Calculations on O2 Si1 (space group C222_1) with Vashishta (force field) yield a conventional cell volume of 344.8 Å³ and a number of formula units Z of 8.